DFT results

| Crystal | Space group | System | Theory | Isomer shift against NpAl2 (Np) [mm/s] |
|---|---|---|---|---|
| Np3PbCs3S8 | R-3m | 237Np Mössbauer effect | r²SCAN+rVV10 | 5 |
| ZnNpF6·3H2O | C2/c | 237Np Mössbauer spectrum | r²SCAN | -5 |